Computed values

monoclinic Nb12WO33 by DFT-r2SCAN → Fröhlich α (electrons) 2.37, polaron binding energy E_pol (electron) 199 meV, averaged LO-phonon energy ELO 81 meV
AgInAl4Se8 (C2) by r2SCAN+rVV10 and r2SCAN → Fröhlich α (electrons) 0.575, polaron binding energy E_pol (electron) 18 meV, electron polaron effective mass 0.25 m0, averaged LO-phonon energy ELO 30 meV
In1 Se2 (C2/m) by r2SCAN+rVV10 and r2SCAN → Fröhlich α (electrons) 0.410, polaron binding energy E_pol (electron) 9.2 meV, electron polaron effective mass 0.19 m0, hole polaron coupling constant (Froehlich alpha) 0.875, binding energy of the hole polaron 20 meV, polaron mass for holes 0.69 m0
Bi6 O16 P2 Ti1 (C2) by DFT-r2SCAN → Fröhlich α (electrons) 6.77, averaged LO-phonon energy ELO 52 meV